Calculated properties

Within r2SCAN, CuMo₃Ti₄ (space group Pmmm) is found to have a conventional cell volume (Z = 1) of 122.9 Å³ and a volume per atom of 15.36 Å³.
Within r2SCAN, HfTi2SiC4 (space group P3m1) is found to have a conventional cell volume of 104.3 Å³, a number of formula units Z of 1 and a volume per atom of 13.03 Å³.
Within PBEsol, V₂HfC₂ (space group R3̄m) is found to have a conventional cell volume (hexagonal axes, 15 atoms) of 170.4 Å³.
Within MACE-MPA-0+D3(BJ) (machine-learned potential), HfGeSn2O8 (space group I-4m2) is found to have a conventional cell volume (Z = 2) of 301.6 Å³.
RuHfTa₆ (space group Fmmm) was studied in MACE-MPA-0 (machine-learned potential), where its conventional cell volume equals 571.7 Å³ and its number of formula units Z equals 4.
Al₂BeTe₄ (space group I4̄) was studied in r2SCAN+rVV10, where its conventional cell volume (14 atoms) equals 401.4 Å³.
Within PBE, rock salt AlP is found to have a conventional cell volume (8 atoms) of 130.4 Å³.
W₂NbZrGe₂ (space group P4mm) was studied in r2SCAN, where its conventional cell volume equals 102.4 Å³ and its number of formula units Z equals 1.
UBe₂Ba₂O₆ (space group R3̄m) was studied in r2SCAN+U, where its conventional cell volume (hexagonal axes) equals 485.8 Å³, its number of formula units Z equals 3 and its volume per atom equals 14.72 Å³.
Within SevenNet-0 (machine-learned potential), In₃AuCu₂Ni₃Pd₃ (space group P1̄) (remark: doubtful: it relaxed to a cell whose proportions differ from the given one's by over 8%) is found to have a conventional cell volume (Z = 1) of 181.1 Å³.
Within r2SCAN, β-GaN is found to have a conventional cell volume (8 atoms) of 91.51 Å³ and a volume per atom of 11.44 Å³.
Pt₃PdSiGe₃ (space group Pm) was studied in PET-OMAD-S (machine-learned potential), where its conventional cell volume equals 126.0 Å³ and its number of formula units Z equals 1.
PdPt₂Si (space group Fmmm) was studied in MACE-MPA-0 (machine-learned potential), where its conventional cell volume equals 474.1 Å³ and its number of atoms in the cell equals 32.
Within r2SCAN, Ni₂Pd₃Ba (space group P6/mmm) is found to have a conventional cell volume of 105.4 Å³, a number of formula units Z of 1 and a volume per atom of 17.57 Å³.
Within r2SCAN, Ca3Ga2Sn2 (space group Immm) is found to have a conventional cell volume (Z = 2) of 382.1 Å³.
Within r2SCAN+rVV10, Na2BaH4 (space group Cmcm) is found to have a conventional cell volume (Z = 4) of 457.8 Å³ and a volume per atom of 16.35 Å³.
ZrHfSrPbO₆ (space group F4̄3m) was studied in MACE-MPA-0 (machine-learned potential), where its conventional cell volume (Z = 4) equals 582.6 Å³.
Within PBEsol, MoTi (space group Cmmm) is found to have a conventional cell volume (4 atoms) of 61.58 Å³.
CrTi2ZrN4 (space group P2/m) was studied in PET-OMat-S (machine-learned potential), where its conventional cell volume (Z = 1) equals 80.72 Å³.
C40 NbSi₂ (space group P6₄22) was studied in PBEsol, where its conventional cell volume (9 atoms) equals 129.6 Å³.
Within MACE-MPA-0 (machine-learned potential), Sb₂SeO₆ (space group Ccce) is found to have a conventional cell volume of 492.2 Å³ and a number of atoms in the cell of 36.
ZrGeN₂ (space group P4/mmm) was studied in PBEsol, where its conventional cell volume equals 47.25 Å³ and its number of atoms in the cell equals 4.
Within PET-OMat-S (machine-learned potential), PbSiSb₂ (space group R3m) is found to have a conventional cell volume (hexagonal axes) of 415.1 Å³ and a number of formula units Z of 3.
MoNiPt4 (space group P2/c) was studied in r2SCAN, where its conventional cell volume (12 atoms) equals 176.2 Å³.